{"formula": "Si3GeSn2", "sg": "Imm2", "xc": "PET-OMat-S (machine-learned potential)", "unit cell volume (12 atoms) [Å³]": 307.4}
{"formula": "Sr2Zr3O8", "sg": "C2/m", "xc": "DFT (r2SCAN)", "conventional cell volume [Å³]": 400.3, "number of atoms in the cell": 26}
{"formula": "CoPtSi4", "sg": "R-3m", "xc": "SevenNet-l3i5 (machine-learned potential)", "unit cell volume (hexagonal axes) [Å³]": 256.2, "number of formula units Z": 3}
{"formula": "hexagonal terbium indate", "sg": "P63cm", "xc": "SCAN", "volume of the unit cell [Å³]": 419.4, "number of formula units Z": 6, "volume per atom [Å³]": 13.98}
{"formula": "Ti2NiP2", "sg": "Pnma", "xc": "DFT (r2SCAN)", "unit cell volume (Z = 4) [Å³]": 274.6}
{"formula": "La2Ni2Zn", "sg": "Immm", "xc": "DFT (r2SCAN)", "unit cell volume (10 atoms) [Å³]": 203.4}
{"formula": "Li2AuGe", "sg": "F-43m", "xc": "DFT (PBE)", "unit cell volume [Å³]": 242.9, "number of atoms in the cell": 16}
{"formula": "CdSnS", "sg": "P3m1", "xc": "CHGNet 0.3.0 (machine-learned potential)", "conventional cell volume [Å³]": 73.22, "number of atoms in the cell": 3}
{"formula": "CuAu-ordered InGaSb2", "xc": "r2SCAN+D4", "unit cell volume [Å³]": 126.3, "number of formula units Z": 1}
{"formula": "TiCu4", "sg": "Pnma", "xc": "PET-MAD-S 1.6 (machine-learned potential)", "cell volume (20 atoms) [Å³]": 247.3}
{"formula": "YTiSbO6", "sg": "P312", "xc": "r2SCAN+rVV10", "cell volume [Å³]": 111.5, "number of atoms in the cell": 9, "volume per atom [Å³]": 12.39}
{"formula": "InBi", "sg": "F-43m", "xc": "MACE-MPA-0 (machine-learned potential)", "conventional cell volume (Z = 4) [Å³]": 313.6}